Calculated properties

According to DFT-PBEsol, monoclinic HfGeSiN₄ (space group Pm, No. 6) has a cell volume V (14 atoms) of 177.5 Å³.
At the r²SCAN+rVV10 level, tetragonal C₈H₉F₈N₄NiP (space group P4/nmm, No. 129) shows a conventional cell volume of 598.3 Å³ and a number of atoms in the cell of 62.
At the DFT-PBE level, rhombohedral Ru₄SnSi₃ (space group R3, No. 146) shows a cell volume V (hexagonal axes) of 346.5 Å³ and a number of formula units Z of 3.
At the DFT-r2SCAN level, monoclinic ordered Sn₀.₄Si₀.₂Ge₀.₄ (space group C2/m, No. 12) shows a unit-cell volume (10 atoms) of 220.7 Å³.
At the r²SCAN+D3(BJ) level, monoclinic ordered SnS₁.₅Se₀.₅ (space group Cm, No. 8) shows a cell volume of 286.1 Å³ and a number of atoms in the cell of 12.
At the DFT-PBEsol level, inverse perovskite Ba₃PbO (space group Pm3̄m, No. 221) shows a volume of the conventional unit cell (5 atoms) of 158.4 Å³.
At the r²SCAN+rVV10 level, monoclinic Pb₂CdO₂I₂ (space group C2/m, No. 12) shows a unit-cell volume (Z = 2) of 355.5 Å³.
According to DFT-r2SCAN, Li2MgGa (space group F-43m) has a volume of the conventional unit cell of 273.9 Å³ and a number of atoms in the cell of 16.
According to PET-OMAD-S (machine-learned potential), Au6Ag5Cu (space group Immm) has a cell volume V of 392.4 Å³, a number of atoms in the cell of 24 and a volume per atom of 16.35 Å³.
According to PBE+D3(BJ), monoclinic In₄Ga₂N₃As₃ (space group Cm, No. 8) has a unit cell volume of 476.5 Å³ and a number of atoms in the cell of 24.
According to DFT-r2SCAN, monoclinic ZrW₂MoC₄ (space group C2/m, No. 12) has a cell volume V (Z = 2) of 176.4 Å³.
At the revPBE level, body-centered cubic strontium shows a conventional cell volume (2 atoms) of 114.4 Å³.